Simulation summary

Task: estimate the r2SCAN+U result for CoFe5O8 in #12.
Answer: magnetic moment 7.0 μB/formula unit

Q: What does r2SCAN+rVV10 give for K4Cu12Se11 in #121?
A: The magnetic moment is 0.00 μB per formula unit.

Task: estimate the r2SCAN meta-GGA result for MgMn4O8 in Cm.
Answer: net magnetic moment per f.u. 0.00 μ_B

Q: What does optB88-vdW+SOC give for CoPd5 in #189?
A: The magnetic moment per formula unit is 3.78 μB.

Task: estimate the DFT-LDA result for Ba2SrMn2O8 in #166 (remark: another spin order may be lower).
Answer: total spin moment 4.00 μB/formula unit

Task: estimate the r2SCAN meta-GGA result for BiFeOTe2 in #1.
Answer: net moment 0.00 μB/formula unit

Task: estimate the r2SCAN+rVV10 result for TlLaBr6 in #22.
Answer: total magnetic moment per formula unit 0.00 μB

Q: What does r2SCAN meta-GGA give for MgMn4S4Te in I-4m2 (remark: another spin order may be lower)?
A: The net magnetic moment is 20.0 μB per formula unit.

Q: What does PBE0 give for Ca2HfO4 in #61?
A: The net magnetic moment is 0.00 μB per formula unit.

Task: estimate the r2SCAN+U result for La4Ni2O9 in #134 (remark: the magnetic order is undecided).
Answer: total spin moment 2.00 μB/formula unit

Q: What does r2SCAN+rVV10 give for Li6V2O7 in #15?
A: The M_tot is 2.00 μB per formula unit.

Q: What does r2SCAN meta-GGA give for Ga2Ge in #51?
A: The total spin moment is 0.00 μB per formula unit.

Task: estimate the r2SCAN meta-GGA result for Fe2AgMg3 in #123 (remark: another spin order may be lower).
Answer: net magnetic moment 5.17 μB per formula unit

Q: What does r2SCAN meta-GGA give for MoCrAl in #107?
A: The total magnetic moment per formula unit is 0.00 μB.

Task: estimate the r2SCANh result for NaBa3TaO6 in #167.
Answer: net magnetic moment 0.00 μB per formula unit

Q: What does r2SCAN meta-GGA give for K2PoO3 in P63?
A: The total spin moment is 0.00 μB per formula unit.

Q: What does DFT (PBE) give for Co4V4Ge7 in I4/mmm?
A: The total spin moment is 0.00 μB per formula unit.

Task: estimate the r2SCANh result for LiVS2 in P-3m1 (remark: the magnetic order is undecided).
Answer: M_tot 0.00 μB per formula unit

Task: estimate the DFT (PBEsol) result for Cr5Ir in #123.
Answer: net magnetic moment 0.68 μB/formula unit

Task: estimate the r2SCAN meta-GGA result for Li2Cu2SiTe3Se in #62.
Answer: net magnetic moment 0.00 μB/formula unit

Task: estimate the r2SCAN meta-GGA result for Cs2Zr9C6Bi2Te2 in #148 (remark: the magnetic order is undecided).
Answer: total magnetic moment 1.40 μB/formula unit

Task: estimate the r2SCAN+rVV10 result for Ca3Bi4 in #63.
Answer: total magnetic moment 0.00 μB per formula unit

Task: estimate the r2SCAN+U+rVV10 result for NaMnInCl4 in P21/m.
Answer: total magnetic moment 0.00 μB per formula unit

Task: estimate the r2SCAN meta-GGA result for MnIn2Al6 in #190 (remark: another spin order may be lower).
Answer: net moment 3.50 μB/formula unit